Simulation summary

## CoPdSi2 (#4)
PET-OMat-S (machine-learned potential) results
cell volume (8 atoms): 100.7 Å³
volume per atom: 12.58 Å³

## GaAlB2P4 (#38)
PET-OMAD-S (machine-learned potential) results
conventional cell volume: 248.8 Å³
number of formula units Z: 2

## MnHf2MoN2 (#99)
r2SCAN results
cell volume: 75.66 Å³
number of atoms in the cell: 6

## KCuS (P-6m2)
revTPSS results
volume of the conventional unit cell (3 atoms): 65.19 Å³
volume per atom: 21.73 Å³